When Na2MgGeO4 in I-4 is calculated with r²SCAN, the cell volume (16 atoms) is 209.8 Å³.

We ran r²SCAN on CuV3O8 in P-1 and found that its cell volume is 150.8 Å³, its number of formula units Z is 1 and its volume per atom is 12.57 Å³.

When Co3 Cr1 I8 in C2/m is calculated with r2SCAN+U+rVV10, the cell volume (Z = 2) is 763.0 Å³.

When CuPt-ordered GaAlAs₂ is calculated with PET-OMat-S (machine-learned potential), the cell volume (hexagonal axes) is 284.1 Å³ and the number of formula units Z is 3.

We ran LDA on Cu1 Mo2 Ti1 in P4mm and found that its cell volume (Z = 1) is 56.72 Å³ and its volume per atom is 14.18 Å³.

When Lu3 O6 Y1 in P3m1 is calculated with PET-OMat-S (machine-learned potential), the cell volume is 129.3 Å³, the number of atoms in the cell is 10 and the volume per atom is 12.93 Å³.

We ran vdW-DF-cx on zinc selenide in P4₂/mnm and found that its cell volume (Z = 4) is 197.1 Å³.

When Al3 B1 In1 P5 in Cm is calculated with vdW-DF-C09, the cell volume (Z = 2) is 392.6 Å³ and the volume per atom is 19.63 Å³.